DFT results

According to DFT (r2SCAN), orthorhombic PdBaO2 (Cmcm) has a bulk modulus B of 78 GPa.
According to DFT (PBEsol), trigonal Ni2TeS6 (P-31m) has a bulk modulus B of 63 GPa.
At the r2SCAN+rVV10 level, orthorhombic Ni2Lu7Te2 (Imm2) shows a bulk modulus B of 72 GPa.
At the DFT (r2SCAN) level, rhombohedral Sc8GeP3Se4 (R-3m) shows a bulk modulus B of 91 GPa.
According to r2SCAN+rVV10, tetragonal Ba(OH)Cl·2H2O (P4/nmm) has a bulk modulus B of 31 GPa.
According to DFT (r2SCAN), triclinic Nb7Ta4 (P-1) has a bulk modulus B of 185 GPa.
At the DFT (r2SCAN) level, tetragonal AlIr4Sr2Ge3 (P-4m2) shows a bulk modulus B of 134 GPa.
At the r2SCAN+rVV10 level, orthorhombic AuRb2As (Cmcm) shows a bulk modulus B of 22 GPa.
At the DFT (PBEsol) level, monoclinic V2TiBaO8 (C2/m) shows a bulk modulus B of 54 GPa.
At the r2SCAN+rVV10 level, Tl2GeS4 (P21/c) shows a bulk modulus B of 24 GPa.
According to DFT (r2SCAN), Ba5Dy8Zn4O21 (I4/m) has a bulk modulus B of 134 GPa.
According to r2SCAN+rVV10, tetragonal BiGa (P4/nmm) has a bulk modulus B of 32 GPa.